Calculated properties

According to PBEsol+DMFT, trigonal Ta2NbC3 (space group P-3m1, no. 164) has a maximum long-time d-shell magnetic moment in the paramagnetic phase of 0.060 μ_B, a maximum equal-time d-shell moment of 1.657 μ_B and a quasiparticle mass renormalisation of 1.022.

According to PBEsol+DMFT, a Cu atom occupying a Ge lattice site in monoclinic Y2GeO5 (space group C2/c, no. 15) (sublattice concentration 1/4) has a maximum long-time d-shell magnetic moment in the paramagnetic phase of 0.431 μ_B and a maximum equal-time d-shell moment of 0.958 μ_B.

According to PBEsol+DMFT, MoP (space group Fm-3m) has a maximum long-time d-shell magnetic moment in the paramagnetic phase of 0.344 μ_B, a maximum equal-time d-shell moment of 1.825 μ_B and a quasiparticle mass renormalisation of 1.259.

At the PBEsol+DMFT level, monoclinic Fe5Ni7(100) (space group C2/m, no. 12) (5.3-Å-thick slab) shows a maximum long-time d-shell magnetic moment in the paramagnetic phase of 2.700 μ_B and a maximum equal-time d-shell moment of 2.856 μ_B.

At the PBEsol+DMFT level, orthorhombic Ta6V2CrCo3 (space group Immm, no. 71) shows a maximum long-time d-shell magnetic moment in the paramagnetic phase of 0.500 μ_B, a maximum equal-time d-shell moment of 1.792 μ_B and a quasiparticle mass renormalisation of 1.522.

According to PBEsol+DMFT, orthorhombic SrNiAl2 (space group Cmcm, no. 63) has a maximum long-time d-shell magnetic moment in the paramagnetic phase of 0.032 μ_B, a maximum equal-time d-shell moment of 0.929 μ_B and a quasiparticle mass renormalisation of 1.059.

According to PBEsol+DMFT, a neutral Nb antisite on the vanadium site in hexagonal VNbO4 (space group P-6m2, no. 187) (calculated in a cell of 24 atoms) has a maximum long-time d-shell magnetic moment in the paramagnetic phase of 0.701 μ_B and a maximum equal-time d-shell moment of 1.732 μ_B.

At the PBEsol+DMFT level, Y2MnCuSi4 (space group Amm2) shows a maximum long-time d-shell magnetic moment in the paramagnetic phase of 1.333 μ_B, a maximum equal-time d-shell moment of 2.224 μ_B and a quasiparticle mass renormalisation of 1.906.

According to PBEsol+DMFT, CuV2Se4 (space group C2/m) has a maximum long-time d-shell magnetic moment in the paramagnetic phase of 0.826 μ_B, a maximum equal-time d-shell moment of 1.997 μ_B and a quasiparticle mass renormalisation of 1.776.

According to PBEsol+DMFT, the (10-10) surface of CoNiGe (space group P-62m) (5.7 Å film) has a maximum long-time d-shell magnetic moment in the paramagnetic phase of 0.902 μ_B, a maximum equal-time d-shell moment of 1.586 μ_B and a quasiparticle mass renormalisation of 2.590.

According to PBEsol+DMFT, Cl substituting for Te (next to 3 Pd) in HfPdTe4 (space group P-3m1) (1 in 16) has a maximum long-time d-shell magnetic moment in the paramagnetic phase of 0.040 μ_B and a maximum equal-time d-shell moment of 0.849 μ_B.

At the PBEsol+DMFT level, hexagonal VSe (space group P63/mmc, no. 194) (-2.4% (0001) biaxial strain, out-of-plane dimension fixed) (remark: not the ground state) shows a maximum long-time d-shell magnetic moment in the paramagnetic phase of 2.913 μ_B and a maximum equal-time d-shell moment of 3.077 μ_B.

At the PBEsol+DMFT level, a neutral vanadium-site vacancy in tetragonal VPd2NiGe2 (space group P-4m2, no. 115) (calculated in a cell of 24 atoms) shows a maximum long-time d-shell magnetic moment in the paramagnetic phase of 1.910 μ_B and a maximum equal-time d-shell moment of 2.562 μ_B.

At the PBEsol+DMFT level, an Al atom occupying a Ga lattice site in cubic CrIrGa2 (space group Fm-3m, no. 225) (sublattice concentration 1/16) shows a maximum long-time d-shell magnetic moment in the paramagnetic phase of 3.161 μ_B and a maximum equal-time d-shell moment of 3.464 μ_B.

According to PBEsol+DMFT, Ag3PdAu2Sn8 (space group Pm) has a maximum long-time d-shell magnetic moment in the paramagnetic phase of 0.000 μ_B, a maximum equal-time d-shell moment of 0.699 μ_B and a quasiparticle mass renormalisation of 1.002.

At the PBEsol+DMFT level, Zr4VB3N2 (space group R-3m) shows a maximum long-time d-shell magnetic moment in the paramagnetic phase of 0.081 μ_B, a maximum equal-time d-shell moment of 1.657 μ_B and a quasiparticle mass renormalisation of 1.046.

According to PBEsol+DMFT, trigonal VWSi2C4 (space group P3m1, no. 156) has a maximum long-time d-shell magnetic moment in the paramagnetic phase of 0.076 μ_B, a maximum equal-time d-shell moment of 1.675 μ_B and a quasiparticle mass renormalisation of 1.051.

At the PBEsol+DMFT level, tetragonal PrRhNiGeSb (space group P4/nmm, no. 129) (fixed PrRhNiSnSb cell) shows a maximum long-time d-shell magnetic moment in the paramagnetic phase of 0.107 μ_B, a maximum equal-time d-shell moment of 1.189 μ_B and a quasiparticle mass renormalisation of 1.147.

At the PBEsol+DMFT level, monoclinic CrTiN2 (space group Cm, no. 8) shows a maximum long-time d-shell magnetic moment in the paramagnetic phase of 1.913 μ_B and a maximum equal-time d-shell moment of 2.458 μ_B.

At the PBEsol+DMFT level, cubic Co3Si (space group Fm-3m, no. 225) (fixed Ru3Si cell) shows a maximum long-time d-shell magnetic moment in the paramagnetic phase of 1.847 μ_B and a maximum equal-time d-shell moment of 1.973 μ_B.

According to PBEsol+DMFT, trigonal WTi5C4Si2 (space group P3m1, no. 156) has a maximum long-time d-shell magnetic moment in the paramagnetic phase of 0.071 μ_B and a maximum equal-time d-shell moment of 1.550 μ_B.

According to PBEsol+DMFT, orthorhombic Hf2VCN2 (space group Imm2, no. 44) (fixed Hf2TiCN2 cell) has a maximum long-time d-shell magnetic moment in the paramagnetic phase of 0.940 μ_B, a maximum equal-time d-shell moment of 1.967 μ_B and a quasiparticle mass renormalisation of 2.114.

At the PBEsol+DMFT level, Co substituting for Cu in CaCu2SiS4 (space group I-42m) (1 in 8) shows a maximum long-time d-shell magnetic moment in the paramagnetic phase of 1.876 μ_B and a maximum equal-time d-shell moment of 1.958 μ_B.

At the PBEsol+DMFT level, hexagonal CoTe (space group P63/mmc, no. 194) (fixed CrTe cell) shows a maximum long-time d-shell magnetic moment in the paramagnetic phase of 1.218 μ_B, a maximum equal-time d-shell moment of 1.722 μ_B and a quasiparticle mass renormalisation of 4.860.

At the PBEsol+DMFT level, orthorhombic Rh3AsP (space group I212121, no. 24) shows a maximum long-time d-shell magnetic moment in the paramagnetic phase of 0.057 μ_B, a maximum equal-time d-shell moment of 1.182 μ_B and a quasiparticle mass renormalisation of 1.105.

At the PBEsol+DMFT level, trigonal CoPdAg2In (space group P3m1, no. 156) (biaxially strained by +2.4% in the (0001) plane) shows a maximum long-time d-shell magnetic moment in the paramagnetic phase of 1.909 μ_B and a maximum equal-time d-shell moment of 1.978 μ_B.

According to PBEsol+DMFT, orthorhombic CoNiAs (space group Pnma, no. 62) has a maximum long-time d-shell magnetic moment in the paramagnetic phase of 0.104 μ_B, a maximum equal-time d-shell moment of 1.370 μ_B and a quasiparticle mass renormalisation of 1.385.

According to PBEsol+DMFT, Mo3MnInSnC2 (space group P3m1) (1 + 1 superlattice) has a maximum long-time d-shell magnetic moment in the paramagnetic phase of 0.823 μ_B, a maximum equal-time d-shell moment of 2.096 μ_B and a quasiparticle mass renormalisation of 1.460.

At the PBEsol+DMFT level, Mn2FeCoNi2 (space group P3m1) shows a maximum long-time d-shell magnetic moment in the paramagnetic phase of 3.471 μ_B and a maximum equal-time d-shell moment of 3.642 μ_B.

According to PBEsol+DMFT, rhombohedral FeCu2Au (space group R-3m, no. 166) (fixed FePd2Au cell) has a maximum long-time d-shell magnetic moment in the paramagnetic phase of 2.646 μ_B and a maximum equal-time d-shell moment of 2.811 μ_B.